Calculated properties

CoGaMg2Sr (P4/mmm)
functional: DFT (r2SCAN)
main component V_zz of the EFG tensor at Ga: -15.3 ×10²¹ V/m²
gallium electric field gradient (EFG) asymmetry parameter: 0.00
size of the Ga NMR quadrupolar coupling C_Q: 63.2 MHz
highest-frequency Ga NQR line: 31.6 MHz